Calculated properties

r²SCAN run on Cs3CdBr5 in I4/mcm finished: unit cell volume (Z = 4) = 1486 Å³, volume per atom = 41.27 Å³
rVV10 run on PtTa2S6 in C2/m finished: volume of the unit cell = 360.6 Å³, number of atoms in the cell = 18, volume per atom = 20.04 Å³
r2SCAN+rVV10 run on SnS in Im-3 finished: volume of the conventional unit cell = 1399 Å³, number of formula units Z = 24
PBE+D3(BJ) run on TiMo2ReS8 in Imm2 finished: unit cell volume = 414.4 Å³, number of formula units Z = 2, volume per atom = 17.27 Å³
GGA-PBEsol run on Al7P3As2Sb2 in R3m finished: unit cell volume (hexagonal axes, Z = 3) = 984.3 Å³
GGA-PBE run on MoB in I41/amd finished: volume of the unit cell (Z = 8) = 165.8 Å³, volume per atom = 10.36 Å³
PBE+D3 run on trigonal BaSi2 finished: volume of the conventional unit cell (Z = 1) = 75.14 Å³
r²SCAN run on CdTi2O5 in Cmcm finished: unit cell volume = 397.8 Å³, number of atoms in the cell = 32, volume per atom = 12.43 Å³
r2SCAN+U run on MnTi5Ta2O16 in Pmmm finished: volume of the unit cell (Z = 1) = 261.8 Å³
PBE0 run on Al4SeS5 in P1 finished: volume of the conventional unit cell (10 atoms) = 227.2 Å³, volume per atom = 22.72 Å³
AM05 run on K2SnGeCl6 in Pm finished: unit cell volume = 300.2 Å³, number of formula units Z = 1
r²SCAN run on defect chalcopyrite CdGa2Se4 in I-4 finished: volume of the unit cell (Z = 2) = 365.5 Å³
PET-MAD-S 1.6 (machine-learned potential) run on Cd6Hg2MgZnTe10 in Pm finished: unit cell volume = 688.2 Å³, number of atoms in the cell = 20, volume per atom = 34.41 Å³
GGA-PBE run on pyrite-type PdSe2 finished: volume of the unit cell = 246.5 Å³, number of atoms in the cell = 12
r2SCAN+SOC run on elpasolite Cs2NaLuF6 finished: unit cell volume (Z = 4) = 721.2 Å³, volume per atom = 18.03 Å³
r²SCAN run on Sc6Nb21C26 in Fm-3m finished: volume of the conventional unit cell = 2463 Å³, number of atoms in the cell = 212
SevenNet-0 (machine-learned potential) run on Ta4FeCo in I422 finished: cell volume = 187.0 Å³, number of formula units Z = 2
HISS run on Nb2Ga in I4/mmm finished: volume of the unit cell (Z = 2) = 101.5 Å³
r²SCAN run on MoO3 in P4/nmm finished: conventional cell volume (Z = 2) = 113.7 Å³, volume per atom = 14.21 Å³
OFR2 run on CsRbTeF6 in P3 finished: cell volume V = 163.9 Å³, number of atoms in the cell = 9, volume per atom = 18.21 Å³
r2SCAN+U run on FeAl2O4 in I41/amd finished: unit cell volume (Z = 4) = 271.0 Å³, volume per atom = 9.680 Å³
SevenNet-l3i5 (machine-learned potential) run on PdPt3GeSi3 in Pm finished: conventional cell volume = 126.4 Å³, number of atoms in the cell = 8, volume per atom = 15.80 Å³
r2SCAN+D3(BJ) run on C4H6O in C2/c (remark: doubtful: two programs disagree under rVV10) finished: unit-cell volume (Z = 12) = 1096 Å³, volume per atom = 8.305 Å³
MACE-MPA-0 (machine-learned potential) run on TlIn2N3O6 in C2 (remark: doubtful: it relaxed to a cell whose proportions differ from the given one's by over 8%) finished: unit cell volume = 425.5 Å³, number of formula units Z = 2